Calculated properties

| crystal | space group | case | functional | remark | result |
|---|---|---|---|---|---|
| F2 Ge1 O1 Sn1 | C2/m | at 300 K | r2SCAN+rVV10 | - | 3rd-order/2nd-order force ratio in percent for thermal displacements with classical statistics 19; percentage contribution of four-phonon processes to the scattering of heat-carrying phonons 21; 100 × κ_C/(κ_P + κ_C) 17 |
| C1 N3 Zr4 | P6₃/mmc | - | DFT-r2SCAN | - | bulk resistivity at room temperature 26.6 μΩ·cm |
| potassium sodium titanium oxide KNaTiO₃ | C2/c | - | r2SCAN+rVV10 | - | K_0 71 GPa |
| Rb2SiS3 | C2/m | electrons | r2SCAN + spin-orbit coupling | - | (PF/τ)_max (300 K) 5.0 ×10¹⁰ W/(m K² s); (PF/τ)_max (600 K) 13 ×10¹⁰ W/(m K² s); (PF/τ)_max (900 K) 19 ×10¹⁰ W/(m K² s) |
| lanthanum copper gold germanide La₂Cu₃AuGe₄ | P4̄m2 | - | DFT-r2SCAN | - | mean Bader atomic volume of lanthanum 21.6 Å^3; mean Bader atomic volume of copper 14.9 Å^3; mean Bader atomic volume of gold 22.6 Å^3; mean Bader atomic volume of germanium 19.4 Å^3 |
| Sr-Mg-Ni compound SrMg₅Ni₂ | Immm | - | DFT-r2SCAN | - | unscreened Drude plasma frequency ħω_p 4.92 eV; minimum unscreened plasma energy over polarizations 4.68 eV; lowest plasmon energy ħω_pl 10.46 eV; plasmonic FOM (−Re ε/Im ε) at 633 nm 0.47; absorptance averaged over the solar spectrum in the opaque limit 28 %; VLT (10 nm film) 26 % |
| Cl12 Cs4 Ge3 Sn1 | Im3̄m | - | r2SCAN+rVV10 shifted to the HSE06 gap | - | direct optical absorption coefficient α at λ = 589 nm 8.2 per μm; limiting efficiency of a 0.5-micrometre-thick solar cell based on the direct absorption spectrum 31.9 % |
| Ni2ZnAl | Fm-3m | - | DFT-r2SCAN | - | K_0 174 GPa |
| cesium rubidium iodide CsRb₃I₄ | Cmmm | - | r2SCAN shifted to the HSE06 gap + spin-orbit coupling | - | E_onset (direct absorption, α = 1/μm) 4.63 eV; theoretical excess of the optical onset over the energy gap 0.03 eV; E_onset (direct absorption, α = 10/μm) 5.40 eV; direct optical absorption coefficient α at λ = 589 nm 0.00 per μm; limiting efficiency of a 0.5-micrometre-thick solar cell based on the direct absorption spectrum 0.0 % |
| tantalum cobalt gallium antimonide Ta₂Co₂GaSb | I4̄2d | - | DFT-r2SCAN | - | mean Bader charge on tantalum atoms 1.27 e; mean Bader charge on cobalt atoms -1.06 e; mean Bader charge on gallium atoms -0.11 e; mean Bader charge on antimony atoms -0.31 e |
| La2NiCoO6 | R-3 | - | r2SCAN+U shifted to the HSE06 gap | - | theoretical excess of the optical onset over the energy gap 0.65 eV; E_onset (direct absorption, α = 10/μm) 1.96 eV; direct optical absorption coefficient α at λ = 589 nm 65 per μm; limiting efficiency of a 0.5-micrometre-thick solar cell based on the direct absorption spectrum 14.4 % |
| francium rubidium americium fluoride Fr₂RbAmF₆ | R3̄m | - | DFT-r2SCAN | - | width of the fully spin-polarized energy window below the VBM 4.09 eV; energy separation between the spin-up and spin-down conduction band minima 1.42 eV |
| strontium platinum nitride Sr₂PtN₂ | I4/mmm | - | DFT-r2SCAN | - | paramagnetic Curie–Weiss temperature -409 K |
| amorphous Ti46Nb32Ta22 oxide | - | - | r2SCAN+rVV10 | a learned potential made the glass | density d 4.99 g/cm³ |
| magnesium mercury iron selenide Mg₃Hg₁₂FeSe₁₆ | I4̄3m | - | r2SCAN+rVV10 | - | ρ_calc 7.05 g/cm³; energy above the convex hull of competing phases 42 meV/atom; E_coh per atom 2.40 eV/atom |
| Ba6 Br1 I3 P2 | C2/m | - | r2SCAN+rVV10 | metallic, and in good metals electrons carry most of the heat | ratio of bulk to shear moduli (K/G) 1.93; speed of longitudinal sound waves 3.28 km s⁻¹; shear-wave speed c_s 1.82 km s⁻¹; mean sound velocity v_m 2.03 km s⁻¹; T_D 178 K; lower limit of lattice thermal conductivity 0.34 W/(m K) |